Simulation summary

Task: estimate the DFT-LDA result for Bi4UY3 in Pm-3m, no. 221.
Answer: conventional cell volume (8 atoms) 235.9 Å³